First-principles data

| crystal | symmetry | system | theory | result |
|---|---|---|---|---|
| F-43m CdSe(100) on F-43m InAs(100), fit 3 | - | - | r2SCAN+rVV10 | valence band offset ΔE_v (positive if lower in InAs) -0.46 eV |
| Ag3Pt | Pm-3m, #221 | (1 1 0) facet, terminated by a half-occupied layer of PtAg over 2 Ag | r2SCAN meta-GGA | vacuum work function 4.60 eV |